Simulation summary

Calculations on V4ZnC3 (P63/mmc) with r2SCAN yield a V$_{zz}$ at the Zn nucleus of -5.55 ×10²¹ V/m², a η of the EFG at Zn of 0.00, a magnitude of C$_Q$(Zn) of 16.4 MHz and a highest ν$_{NQR}$(Zn) of 4.92 MHz.

Calculations on EuOI (P4/nmm, No. 129) with r²SCAN+rVV10 yield a V$_{zz}$ at the O nucleus of -1.30 ×10²¹ V/m², a η of the EFG at O of 0.00, a magnitude of C$_Q$(O) of 0.804 MHz, a highest ν$_{NQR}$(O) of 0.241 MHz, a V$_{zz}$ at the I nucleus of -9.78 ×10²¹ V/m² and a η of the EFG at I of 0.00.

Calculations on Cu$_2$YSr (Amm2, No. 38) with r2SCAN yield a V$_{zz}$ at the Sr nucleus of 4.12 ×10²¹ V/m², a η of the EFG at Sr of 0.63, a magnitude of C$_Q$(Sr) of 30.4 MHz, a highest ν$_{NQR}$(Sr) of 4.90 MHz, a V$_{zz}$ at the Y nucleus of 4.26 ×10²¹ V/m² and a η of the EFG at Y of 0.69.

Calculations on C$_{17}$H$_{11}$Cl$_2$N$_3$O (P$\bar{1}$, No. 2) with r²SCAN+rVV10 yield a V$_{zz}$ at the O nucleus of -17.6 ×10²¹ V/m², a η of the EFG at O of 0.17, a magnitude of C$_Q$(O) of 10.9 MHz and a highest ν$_{NQR}$(O) of 3.25 MHz.

With r²SCAN+rVV10, we obtain for GaInRb$_2$Br$_6$ (Fm$\bar{3}$m, No. 225) a V$_{zz}$ at the Rb nucleus of 0.00 ×10²¹ V/m², a V$_{zz}$ at the In nucleus of 0.00 ×10²¹ V/m², a V$_{zz}$ at the Ga nucleus of 0.00 ×10²¹ V/m², a V$_{zz}$ at the Br nucleus of 28.0 ×10²¹ V/m², a η of the EFG at Br of 0.00 and a magnitude of C$_Q$(Br) of 209 MHz.

Calculations on ScSrNaF$_6$ (P$\bar{3}$1c, No. 163) with r2SCAN yield a V$_{zz}$ at the Na nucleus of 0.47 ×10²¹ V/m², a η of the EFG at Na of 0.00, a magnitude of C$_Q$(Na) of 1.18 MHz, a highest ν$_{NQR}$(Na) of 0.591 MHz, a V$_{zz}$ at the Sr nucleus of -0.089 ×10²¹ V/m² and a η of the EFG at Sr of 0.00.

Calculations on TaCo2Pd (P4/mmm) with r2SCAN yield a V$_{zz}$ at the Ta nucleus of 0.69 ×10²¹ V/m², a η of the EFG at Ta of 0.00, a magnitude of C$_Q$(Ta) of 52.8 MHz, a highest ν$_{NQR}$(Ta) of 11.3 MHz, a V$_{zz}$ at the Co nucleus of -0.57 ×10²¹ V/m² and a η of the EFG at Co of 0.63.

With r2SCAN, we obtain for Li2MnN2 (P-3m1) a V$_{zz}$ at the Li nucleus of 0.139 ×10²¹ V/m², a η of the EFG at Li of 0.03, a magnitude of C$_Q$(Li) of 0.135 MHz, a highest ν$_{NQR}$(Li) of 0.067 MHz, a V$_{zz}$ at the Mn nucleus of -0.22 ×10²¹ V/m² and a η of the EFG at Mn of 0.01.